Computed values

When intermetallic ScTi3Co2Ni6 (Cm) is calculated with PBEsol, the unit cell volume is 294.7 Å³ and the number of atoms in the cell is 24.